Computed values

According to r2SCAN+U, NiMnTeO6 (space group P42nm) (temperature: 300 K) has a third- to second-order force ratio F3/F2 in percent at classical thermal displacements of 13, a 4ph percentage of the scattering rate of heat-carrying modes of 3 and an off-diagonal contribution to lattice thermal conductivity in percent of 1.
At the r2SCAN level, ZnGaAlSe4 (space group I-4) (temperature: 300 K) shows a third- to second-order force ratio F3/F2 in percent at classical thermal displacements of 18, a 4ph percentage of the scattering rate of heat-carrying modes of 8 and an off-diagonal contribution to lattice thermal conductivity in percent of 1.
At the r2SCAN+rVV10 level, Ba3SiS5 (space group Pnma) (temperature: 300 K) shows a third- to second-order force ratio F3/F2 in percent at classical thermal displacements of 18, a 4ph percentage of the scattering rate of heat-carrying modes of 7 and an off-diagonal contribution to lattice thermal conductivity in percent of 15.
At the r2SCAN level, LaTaO4 (space group P2/c) (at 600 K) shows a third- to second-order force ratio F3/F2 in percent at classical thermal displacements of 20, a 4ph percentage of the scattering rate of heat-carrying modes of 8 and an off-diagonal contribution to lattice thermal conductivity in percent of 14.
According to r2SCAN+U, Li2CrF6 (space group P21/c) (temperature: 300 K) has a third- to second-order force ratio F3/F2 in percent at classical thermal displacements of 20, a 4ph percentage of the scattering rate of heat-carrying modes of 13 and an off-diagonal contribution to lattice thermal conductivity in percent of 20.
At the r2SCAN+rVV10 level, BiAs2S4 (space group P1) (at 300 K) shows a third- to second-order force ratio F3/F2 in percent at classical thermal displacements of 18, a 4ph percentage of the scattering rate of heat-carrying modes of 12 and an off-diagonal contribution to lattice thermal conductivity in percent of 25.
According to r2SCAN+rVV10, Bi3InSn2Se8 (space group C2/m) (at 300 K) has a third- to second-order force ratio F3/F2 in percent at classical thermal displacements of 21, a 4ph percentage of the scattering rate of heat-carrying modes of 11 and an off-diagonal contribution to lattice thermal conductivity in percent of 21.
According to r2SCAN+rVV10, BaCaMgAsP (space group Cmc21) (temperature: 600 K) has a third- to second-order force ratio F3/F2 in percent at classical thermal displacements of 25, a 4ph percentage of the scattering rate of heat-carrying modes of 10 and an off-diagonal contribution to lattice thermal conductivity in percent of 11.
According to r2SCAN, Rb2PdC2 (space group P-3m1) (at 300 K) has a third- to second-order force ratio F3/F2 in percent at classical thermal displacements of 20.
At the r2SCAN level, potassium aluminium tetrafluoride (space group P21/m) (temperature: 300 K) shows a third- to second-order force ratio F3/F2 in percent at classical thermal displacements of 17, a 4ph percentage of the scattering rate of heat-carrying modes of 15 and an off-diagonal contribution to lattice thermal conductivity in percent of 20.
According to r2SCAN, strontium metaantimonate (space group P63/mcm) (temperature: 300 K) has a third- to second-order force ratio F3/F2 in percent at classical thermal displacements of 13, a 4ph percentage of the scattering rate of heat-carrying modes of 4 and an off-diagonal contribution to lattice thermal conductivity in percent of 2.
At the r2SCAN level, Mg2Sn3O8 (space group P63mc) (temperature: 300 K) shows a third- to second-order force ratio F3/F2 in percent at classical thermal displacements of 15, a 4ph percentage of the scattering rate of heat-carrying modes of 3 and an off-diagonal contribution to lattice thermal conductivity in percent of 3.
At the r2SCAN level, ZnMoN2 (space group P63/mmc) (temperature: 300 K) shows a third- to second-order force ratio F3/F2 in percent at classical thermal displacements of 11, a 4ph percentage of the scattering rate of heat-carrying modes of 15 and an off-diagonal contribution to lattice thermal conductivity in percent of 1.
According to r2SCAN+U, Mg14NiMnO16 (space group Pmmm) (temperature: 600 K) has a third- to second-order force ratio F3/F2 in percent at classical thermal displacements of 19 and a 4ph percentage of the scattering rate of heat-carrying modes of 8.
According to r2SCAN, Gd2WO6 (space group P212121) (temperature: 300 K) has a third- to second-order force ratio F3/F2 in percent at classical thermal displacements of 15, a 4ph percentage of the scattering rate of heat-carrying modes of 4 and an off-diagonal contribution to lattice thermal conductivity in percent of 12.
At the r2SCAN+U level, rhodonite (MnSiO3) (space group P-1) (at 600 K) shows a third- to second-order force ratio F3/F2 in percent at classical thermal displacements of 20, a 4ph percentage of the scattering rate of heat-carrying modes of 21 and an off-diagonal contribution to lattice thermal conductivity in percent of 62.
At the r2SCAN level, lutetium molybdate (space group C2/c) (temperature: 300 K) shows a third- to second-order force ratio F3/F2 in percent at classical thermal displacements of 14, a 4ph percentage of the scattering rate of heat-carrying modes of 12 and an off-diagonal contribution to lattice thermal conductivity in percent of 33.
According to r2SCAN, Y3Ge5 (space group Fdd2) (temperature: 300 K) has a third- to second-order force ratio F3/F2 in percent at classical thermal displacements of 20, a 4ph percentage of the scattering rate of heat-carrying modes of 12 and an off-diagonal contribution to lattice thermal conductivity in percent of 24.
At the r2SCAN level, ZrPdSn (space group F-43m) (at 300 K) shows a third- to second-order force ratio F3/F2 in percent at classical thermal displacements of 14, a 4ph percentage of the scattering rate of heat-carrying modes of 5 and an off-diagonal contribution to lattice thermal conductivity in percent of 0.00.
At the r2SCAN+U level, Sr6Mn5O15 (space group R32) (at 300 K) shows a third- to second-order force ratio F3/F2 in percent at classical thermal displacements of 14, a 4ph percentage of the scattering rate of heat-carrying modes of 16 and an off-diagonal contribution to lattice thermal conductivity in percent of 32.
At the r2SCAN+rVV10 level, ordered BiSbTe1.5Se1.5 (space group R3m) (temperature: 300 K) shows a third- to second-order force ratio F3/F2 in percent at classical thermal displacements of 20, a 4ph percentage of the scattering rate of heat-carrying modes of 7 and an off-diagonal contribution to lattice thermal conductivity in percent of 14.
According to r2SCAN+U, Cu2GaCrO4 (space group P-3m1) (temperature: 600 K) has a third- to second-order force ratio F3/F2 in percent at classical thermal displacements of 22, a 4ph percentage of the scattering rate of heat-carrying modes of 19 and an off-diagonal contribution to lattice thermal conductivity in percent of 2.
According to r2SCAN+U, Mg2MnTaO6 (space group P1) (temperature: 600 K) has a third- to second-order force ratio F3/F2 in percent at classical thermal displacements of 21, a 4ph percentage of the scattering rate of heat-carrying modes of 10 and an off-diagonal contribution to lattice thermal conductivity in percent of 19.
According to r2SCAN, TiMnCoSi (space group F-43m) (temperature: 600 K) has a third- to second-order force ratio F3/F2 in percent at classical thermal displacements of 13, a 4ph percentage of the scattering rate of heat-carrying modes of 16 and an off-diagonal contribution to lattice thermal conductivity in percent of 1.
At the r2SCAN level, Mg2InTaO6 (space group R3) (temperature: 600 K) shows a third- to second-order force ratio F3/F2 in percent at classical thermal displacements of 21, a 4ph percentage of the scattering rate of heat-carrying modes of 8 and an off-diagonal contribution to lattice thermal conductivity in percent of 14.
According to r2SCAN, cubic K2LiAlF6 (space group Fm-3m) (at 300 K) has a third- to second-order force ratio F3/F2 in percent at classical thermal displacements of 19, a 4ph percentage of the scattering rate of heat-carrying modes of 17 and an off-diagonal contribution to lattice thermal conductivity in percent of 17.
According to r2SCAN+rVV10, wurtzite indium monoarsenide (temperature: 300 K) has a third- to second-order force ratio F3/F2 in percent at classical thermal displacements of 18, a 4ph percentage of the scattering rate of heat-carrying modes of 28 and an off-diagonal contribution to lattice thermal conductivity in percent of 0.00.
At the r2SCAN+U level, AgFe(SeO4)2 (space group C2/m) (at 300 K) shows a third- to second-order force ratio F3/F2 in percent at classical thermal displacements of 16.
At the r2SCAN level, AgPdRhO4 (space group Imma) (at 300 K) shows a third- to second-order force ratio F3/F2 in percent at classical thermal displacements of 14, a 4ph percentage of the scattering rate of heat-carrying modes of 6 and an off-diagonal contribution to lattice thermal conductivity in percent of 5.
At the r2SCAN level, Ba3SrMg2Si4O14 (space group Cm) (at 600 K) shows a third- to second-order force ratio F3/F2 in percent at classical thermal displacements of 20, a 4ph percentage of the scattering rate of heat-carrying modes of 13 and an off-diagonal contribution to lattice thermal conductivity in percent of 37.
At the r2SCAN+rVV10 level, orpiment (diarsenic trisulfide) (temperature: 300 K) shows a third- to second-order force ratio F3/F2 in percent at classical thermal displacements of 16, a 4ph percentage of the scattering rate of heat-carrying modes of 8 and an off-diagonal contribution to lattice thermal conductivity in percent of 4.
According to r2SCAN+rVV10, Ba2MgS3 (space group Pnma) (temperature: 600 K) has a third- to second-order force ratio F3/F2 in percent at classical thermal displacements of 27, a 4ph percentage of the scattering rate of heat-carrying modes of 9 and an off-diagonal contribution to lattice thermal conductivity in percent of 15.